Calculated properties

| Crystal | Symmetry | Theory | Result |
|---|---|---|---|
| α-diplatinum silicide | - | SCAN+rVV10 | unit cell volume (6 atoms) 89.31 Å³ |
| fcc gold | - | PBE | cell volume (4 atoms) 72.76 Å³; volume per atom 18.19 Å³ |
| monoclinic CsGaS₂ | No. 5 | PET-OMAD-S (machine-learned potential) | volume of the conventional unit cell 537.4 Å³; number of formula units Z 4 |
| tetragonal ZrWFe₂ | No. 123 | PBEsol | cell volume (4 atoms) 57.06 Å³; volume per atom 14.27 Å³ |
| rhombohedral Mg₆TeSeO₁₂ | No. 148 | r²SCAN | conventional cell volume (hexagonal axes, 60 atoms) 635.5 Å³ |
| rhombohedral Hf₂V₃Co | No. 166 | r²SCAN | volume of the conventional unit cell (hexagonal axes, Z = 3) 277.8 Å³ |
| trigonal PbFeNpO₆ | No. 163 | r2SCAN+U | cell volume 267.1 Å³; number of formula units Z 2 |
| trigonal Sn₃SiGeC₃ | No. 156 | PBEsol | unit-cell volume 133.6 Å³; number of formula units Z 1 |
| stishovite (SiO2) | P42/mnm | PBE | conventional cell volume (6 atoms) 48.27 Å³ |
| monoclinic YMnFeO₄ | No. 10 | r2SCAN+U | conventional cell volume (Z = 2) 179.9 Å³ |
| tetragonal Zr₂SiGeO₈ | No. 119 | MACE-MPA-0+D3(BJ) (machine-learned potential) | unit-cell volume 279.0 Å³; number of atoms in the cell 24; volume per atom 11.62 Å³ |
| rhombohedral BaPd₂Ga | No. 166 | PBEsol | volume of the unit cell (hexagonal axes, Z = 3) 276.5 Å³ |